DFT results

compound & space group & method & cell volume [Å³] & number of atoms in the cell & volume per atom [Å³] \\
\hline
orthorhombic Pd$_3$Nb$_2$Te$_8$ & Pbam & GGA-PBEsol & 679.9 & 26 & 26.15 \\